First-principles data

crystal, symmetry, case, functional, remark, hole mass (harmonic mean over directions) [m_e]
carbon ditelluride, #60, pressure: 1 GPa, rSCAN, -, 0.268
LaCuO₂, #194, -, rev-vdW-DF2, doubtful, 2.840
Li2SrCaBi2, P-3m1, -, r²SCAN, -, 0.147
CdAt2, R-3m, "sheet, 1 layer", r2SCAN+rVV10, -, 0.580
Cs₂SeI₆, #225, -, N12, doubtful, 0.899
Mg₃Zn₃S₂Se₄, #156, pressure: 2 GPa, r²SCAN, -, 0.466
ZrSnSe₂S₂, #81, pressure: 3 GPa, GGA-PBEsol, doubtful, 0.779
AlBNP, C2/m, at 10 GPa, rev-vdW-DF2, -, 0.551